r²SCAN+D4 run on wurtzite MgO [P63mc], +1.8% shear strain between [1-100] and [0001] finished: static permittivity = 5.7 [measured: unstrained MgO (Fm-3m): static permittivity 9.8 (bulk)]
PBE+D3(BJ) run on indium oxybromide [Pmmn] finished: static permittivity = 8.4
r²SCAN+D4 run on Ho5O7Cl [R-3m] finished: static permittivity = 13.7
r2SCAN meta-GGA run on LiNdTi2O6 [R3] finished: static permittivity = 60.9 [measured: Li0.5Nd0.5TiO3 (alloy): static permittivity 75 (ceramic, microwave frequency)]
DFT (PBE) run on trigonal rubidium hexafluorogermanate finished: static permittivity = 7.6
RPBE run on cubic aluminum phosphide, +0.75% biaxial strain in the (001) plane finished: static permittivity = 10.4 [measured: unstrained AlP (zincblende, F-43m): static permittivity 9.8 (298 K)]
DFT (PBEsol) run on ScAgS2 [P3m1] finished: static permittivity = 18.3
DFT (PBE) run on AlB3N4 [P-43m] finished: static permittivity = 8.8
r²SCAN+rVV10 run on CdIr2Te4 [Fd-3m] finished: static permittivity = 15.4
DFT (PBE) run on MgZnO2 [R-3m], -1.2% uniaxial strain along [0001] finished: static permittivity = 17.5
DFT (PBE) run on Al2O3 [R-3], -1.5% biaxial strain in the (0001) plane finished: static permittivity = 9.2 [measured: unstrained Al2O3 (α, corundum, R-3c): static permittivity 9.5 (at 1 MHz)]
DFT (PBE) run on spinel cadmium aluminum selenide (remark: doubtful) finished: static permittivity = 13.5
r2SCAN meta-GGA run on aluminogermanate sodalite Li4Al3Ge3O12I finished: static permittivity = 5.4
r2SCAN meta-GGA run on silver bifluoride [R-3m] finished: static permittivity = 10.4
DFT (PBE) run on Ga3AlN4 [P-43m], +1% uniaxial strain along [111], other dimensions held finished: static permittivity = 10.4
DFT (PBE) run on MgZnAl4O8 [F-43m] finished: static permittivity = 8.9